Computed values

| formula | space group | method | density ρ [g/cc] | formation energy with respect to competing phases [meV atom⁻¹] | atomisation energy per atom [eV per atom] |
|---|---|---|---|---|---|
| CuBeGaSe3 | No. 8 | r2SCAN+rVV10 | 5.26 | 25 | 3.86 |